Task: estimate the DFT (PBE) result for NbLiCl3 (#194).
Answer: unit-cell volume 289.6 Å³, number of formula units Z 2 and volume per atom 28.96 Å³

Q: What does DFT (PBEsol) give for Na2MgSe2 (Ibam)?
A: The unit cell volume is 502.1 Å³ and the number of formula units Z is 4.

Task: estimate the DFT (r2SCAN) result for CuIr5Mg6 (#65).
Answer: volume of the unit cell 354.2 Å³ and number of formula units Z 2

Task: estimate the Stillinger-Weber (force field) result for zinc telluride (#156).
Answer: volume of the conventional unit cell (Z = 10) 567.7 Å³

Q: What does rev-vdW-DF2 give for BaSrV2O7 (C2)?
A: The volume of the unit cell (22 atoms) is 380.8 Å³ and the volume per atom is 17.31 Å³.

Task: estimate the DFT (PBEsol) result for MnGaCu2Se4 (#121).
Answer: conventional cell volume (Z = 2) 343.7 Å³ and volume per atom 21.48 Å³

Q: What does r²SCAN+D3(BJ) give for tellurium (#152)?
A: The unit-cell volume is 102.4 Å³ and the number of atoms in the cell is 3.

Task: estimate the r²SCAN+U result for FeCoSr2O6 (#65).
Answer: unit cell volume 227.8 Å³, number of formula units Z 2 and volume per atom 11.39 Å³

Task: estimate the DFT (r2SCAN) result for C15 Pd2Ca.
Answer: unit-cell volume 451.0 Å³, number of formula units Z 8 and volume per atom 18.79 Å³

Task: estimate the hybrid DFT (HSE06) result for In4BaSe7 (#31).
Answer: volume of the conventional unit cell 762.0 Å³ and number of atoms in the cell 24

Task: estimate the MACE-MPA-0 (machine-learned potential) result for hexagonal cadmium sulfide.
Answer: unit cell volume 105.3 Å³ and number of formula units Z 2

Q: What does DFT (r2SCAN) give for HgBaO2 (#194)?
A: The cell volume is 184.9 Å³ and the number of atoms in the cell is 8.

Q: What does PET-MAD-S 1.6+D3(BJ) (machine-learned potential) give for silver nitrite (#44)?
A: The volume of the unit cell (Z = 2) is 103.8 Å³.

Task: estimate the PET-OMat-S (machine-learned potential) result for In5Sb4Bi (#44).
Answer: volume of the conventional unit cell 744.9 Å³ and number of atoms in the cell 20

Q: What does DFT (PBEsol) give for Au2SmSi2 (#139)?
A: The cell volume V (10 atoms) is 185.9 Å³ and the volume per atom is 18.59 Å³.

Task: estimate the r²SCAN+rVV10 result for Zn3GeO4 (Cm).
Answer: conventional cell volume 193.0 Å³, number of atoms in the cell 16 and volume per atom 12.06 Å³